DFT results

Calculations on Zn4SSe3 (space group P3m1) with PET-OMat-S (machine-learned potential) yield a unit cell volume of 182.1 Å³ and a number of atoms in the cell of 8.
With PBEsol, we obtain for ScSbSTe2 (space group Pm) a unit cell volume of 281.4 Å³ and a number of atoms in the cell of 10.
With PBEsol, we obtain for Hf3NbC4 (space group Pmmm) a unit cell volume of 95.05 Å³ and a number of atoms in the cell of 8.
With r2SCAN, we obtain for β-USi2 (space group P6/mmm) a unit cell volume of 55.35 Å³ and a number of formula units Z of 1.
With r2SCAN, we obtain for Nb2TiHfO6N2 (space group P-1) a unit cell volume of 258.7 Å³ and a number of atoms in the cell of 24.
With r2SCAN+rVV10, we obtain for GeSbAsSe5 (space group P2_1) a unit cell volume of 872.3 Å³ and a number of formula units Z of 4.
With r2SCAN, we obtain for Ru3Mn (space group P6_3/mmc) a unit cell volume of 107.8 Å³, a number of formula units Z of 2 and a volume per atom of 13.47 Å³.
Calculations on Mg3Zr3N (space group Fd-3m) with r2SCAN yield a unit cell volume of 2090 Å³ and a number of formula units Z of 16.
With HSEsol, we obtain for perovskite MnTbO3 a unit cell volume (20 atoms) of 221.4 Å³.
With r2SCAN, we obtain for Ag3SbS4 (space group P3_121) a unit cell volume of 557.5 Å³, a number of formula units Z of 3 and a volume per atom of 23.23 Å³.
With r2SCAN, we obtain for LaPd2Al (space group R-3m) a unit cell volume (hexagonal axes, Z = 3) of 250.9 Å³ and a volume per atom of 20.91 Å³.
Calculations on LiH (space group Fm-3m) with PBEsol, at 300 K with vibrations, on the crystal relaxed again in that yield a unit cell volume (Z = 4) of 68.08 Å³.
Calculations on TaAgO3 (space group R-3c) with PBEsol yield a unit cell volume (hexagonal axes, 30 atoms) of 359.2 Å³.
Calculations on AgGaSe2 (space group P3m1) with PET-OMat-S (machine-learned potential) yield a unit cell volume (4 atoms) of 90.89 Å³.
Calculations on VGaO4 (space group F-43m) with PET-OMat-S+D3(BJ) (machine-learned potential) yield a unit cell volume (Z = 4) of 553.4 Å³.
With r2SCAN, we obtain for VH (space group I-4m2) a unit cell volume (4 atoms) of 32.96 Å³ and a volume per atom of 8.240 Å³.
With r2SCAN, we obtain for Bi2Sn2Ca (space group R-3m) a unit cell volume (hexagonal axes, Z = 3) of 488.9 Å³ and a volume per atom of 32.59 Å³.
With PET-OMAD-S (machine-learned potential), we obtain for MgCdSe2 (space group P3m1) a unit cell volume of 108.7 Å³, a number of formula units Z of 1 and a volume per atom of 27.17 Å³.
Calculations on Hg3CdMgS5 (space group R3m) with PET-MAD-S 1.6 (machine-learned potential) yield a unit cell volume (hexagonal axes) of 758.7 Å³ and a number of atoms in the cell of 30.
With r2SCAN+rVV10, we obtain for C16H15BrN2S2 (space group P-1) a unit cell volume of 737.3 Å³ and a number of atoms in the cell of 72.
Calculations on Bi2O2(TeO3) (space group Cmc21) with r2SCAN+D3 yield a unit cell volume of 508.8 Å³, a number of atoms in the cell of 32 and a volume per atom of 15.90 Å³.
Calculations on AuSbSe3 (space group C2/m) with r2SCAN+rVV10 yield a unit cell volume (Z = 4) of 538.8 Å³.
With r2SCAN-L, we obtain for alpha-PbCsCl3 a unit cell volume of 181.8 Å³, a number of formula units Z of 1 and a volume per atom of 36.35 Å³.
Calculations on rhombohedral GaLaO3 with r2SCAN yield a unit cell volume (hexagonal axes, 30 atoms) of 353.7 Å³ and a volume per atom of 11.79 Å³.